- NaTl2TaS4 [Ama2]: GGA-PBE calculated density 5.50 g/cm^3, signed distance to the hull of all other phases (positive above) 14 meV atom⁻¹, crystal binding energy relative to isolated atoms 4.02 eV atom⁻¹
- K₃ScV₂O₈ (potassium scandium vanadium oxide) [P3̄m1]: r2SCAN meta-GGA calculated density 3.06 g/cm^3, signed distance to the hull of all other phases (positive above) -36 meV atom⁻¹, crystal binding energy relative to isolated atoms 5.55 eV atom⁻¹